Calculated properties

Compound & Symmetry & Theory & Result \\
\hline
Nb$_{2}$YRb$_{3}$O$_{8}$ & P-3m1, trigonal & r2SCAN & DOS effective mass m$_{d}$* of the conduction band 1.8 m0; electron effective density of states (Nc) at room temperature 6e+19 cm^-3; energy separation to the next conduction band 0.00 eV; hole effective mass m$_{p}$* 4.1 m0; DOS effective mass m*$_{DOS}$ (holes) 9.0 m0; N$_{v}$ at room temperature 6.8e+20 cm^-3 \\
Rb$_{2}$Pt(CN)$_{4}$ (rubidium tetracyanoplatinate) & Imma, orthorhombic & r2SCAN & DOS effective mass m$_{d}$* of the conduction band 0.90 m0; electron effective density of states (Nc) at room temperature 2.1e+19 cm^-3; energy separation to the next conduction band 2.51 eV; hole effective mass m$_{p}$* 1.2 m0; DOS effective mass m*$_{DOS}$ (holes) 6.0 m0; N$_{v}$ at room temperature 3.7e+20 cm^-3 \\
RbPtS$_{2}$O$_{8}$ & P-1, triclinic & r2SCAN & DOS effective mass m$_{d}$* of the conduction band 12 m0; electron effective density of states (Nc) at room temperature 1.1e+21 cm^-3; energy separation to the next conduction band of the same spin 2.86 eV; hole effective mass m$_{p}$* 5.0 m0; DOS effective mass m*$_{DOS}$ (holes) 6.5 m0; N$_{v}$ at room temperature 4.1e+20 cm^-3 \\
BiF$_{3}$ (bismuth trifluoride) & Cmcm, orthorhombic & r2SCAN & DOS effective mass m$_{d}$* of the conduction band 2.0 m0; electron effective density of states (Nc) at room temperature 6.8e+19 cm^-3; energy separation to the next conduction band 0.09 eV; hole effective mass m$_{p}$* 3.4 m0; DOS effective mass m*$_{DOS}$ (holes) 11 m0; N$_{v}$ at room temperature 9.7e+20 cm^-3 \\